Task: estimate the GGA-PBEsol result for CoFe₄Mn₃ (Pmm2, no. 25) (remark: doubtful).
Answer: energy of mixing ΔE_mix (reference states: Mn₃Fe₅ and Mn₃Co₅, both in space group Pmm2) 0.737 meV atom⁻¹, Poisson's ratio (Voigt–Reuss–Hill average) 0.231, isotropic aggregate V_P 7.457 km/s, polycrystalline shear wave velocity 4.410 km/s and Debye temperature from elastic constants 674.4 K